Calculated properties

Task: estimate the GGA-PBEsol result for SnPbS2 (P4/mmm).
Answer: unit cell volume 99.03 Å³ and number of atoms in the cell 4

Task: estimate the MACE-MPA-0 (machine-learned potential) result for TiPt2Al5 (P2/m).
Answer: unit-cell volume (8 atoms) 120.6 Å³

Task: estimate the r2SCAN0 result for Be4B (P4/nmm).
Answer: cell volume (Z = 2) 78.20 Å³

Task: estimate the MACE-MPA-0 (machine-learned potential) result for AlAsO4 (I-4).
Answer: cell volume V (Z = 2) 211.2 Å³

Q: What does r2SCAN+rVV10 give for MoO2 (P21/c)?
A: The cell volume is 269.8 Å³ and the number of atoms in the cell is 24.

Q: What does PET-OMat-S (machine-learned potential) give for AuCu3O2 (R-3m) (remark: doubtful: it relaxed to a cell whose proportions differ from the given one's by over 8%)?
A: The unit cell volume (hexagonal axes, Z = 3) is 257.3 Å³ and the volume per atom is 14.29 Å³.

Q: What does r2SCAN+D3(BJ) give for HfSSe (P6_3mc)?
A: The conventional cell volume (Z = 2) is 144.2 Å³.

Q: What does SevenNet-l3i5 (machine-learned potential) give for Hf3ZrN2 (Cc)?
A: The conventional cell volume is 378.2 Å³ and the number of formula units Z is 4.

Task: estimate the vdW-DF2 result for InAlS3 (R3m).
Answer: cell volume (hexagonal axes, Z = 3) 370.4 Å³

Q: What does MACE-MPA-0 (machine-learned potential) give for CuMoO4-III (P-1)?
A: The unit cell volume (Z = 2) is 140.7 Å³.

Task: estimate the r²SCAN result for Cd2Zn3In2Ga3As5S5 (Pmm2).
Answer: cell volume V 466.6 Å³, number of formula units Z 1 and volume per atom 23.33 Å³

Q: What does LDA give for SnGeN2 (R3m) (remark: doubtful: it relaxed to a cell whose proportions differ from the given one's by over 8%)?
A: The unit cell volume (hexagonal axes) is 187.8 Å³, the number of formula units Z is 3 and the volume per atom is 15.65 Å³.

Task: estimate the rVV10 result for In2Se5S (P1).
Answer: volume of the conventional unit cell (8 atoms) 230.4 Å³

Q: What does GGA-PBEsol give for Ag2HgGeS2Se2 (Fmm2)?
A: The unit cell volume (32 atoms) is 770.5 Å³ and the volume per atom is 24.08 Å³.

Task: estimate the SevenNet-l3i5 (machine-learned potential) result for ScGaO3 (C2/m).
Answer: unit cell volume 243.2 Å³ and number of formula units Z 4

Q: What does r2SCAN+rVV10 give for CsBi3Se5 (Pnma)?
A: The cell volume V (36 atoms) is 1164 Å³.

Q: What does r²SCAN give for Li2Ni3CuSi2 (P-4m2)?
A: The unit cell volume is 84.88 Å³ and the number of atoms in the cell is 8.

Task: estimate the HSE result for CsPbIBr2 (Cmc2_1).
Answer: volume of the unit cell 853.9 Å³ and number of atoms in the cell 20

Task: estimate the GGA-PBE result for RuIr (R-3m).
Answer: unit-cell volume (hexagonal axes, 12 atoms) 169.9 Å³

Task: estimate the PET-OMat-S (machine-learned potential) result for Al5Ga2P6As (R3m).
Answer: unit-cell volume (hexagonal axes) 892.3 Å³ and number of atoms in the cell 42

Task: estimate the r2SCAN+rVV10 result for AgNbS2 (P6_3mc).
Answer: cell volume V 144.5 Å³, number of formula units Z 2 and volume per atom 18.06 Å³

Q: What does HSE12s give for ScAl3C3 (P6_3/mmc)?
A: The unit cell volume (14 atoms) is 160.3 Å³ and the volume per atom is 11.45 Å³.

Task: estimate the GGA-PBEsol result for BaVNiP2 (I-4m2).
Answer: volume of the conventional unit cell (Z = 2) 186.4 Å³ and volume per atom 18.64 Å³

Task: estimate the SevenNet-l3i5 (machine-learned potential) result for Cu3S2Se (P-6m2).
Answer: unit cell volume 217.0 Å³ and number of atoms in the cell 12